Q: What does HSE06 give for tetragonal Ga4AlP5 in I-4m2, tetragonal (at 6 gigapascals) (remark: doubtful)?
A: The refractive index at 193 nm is 2.170.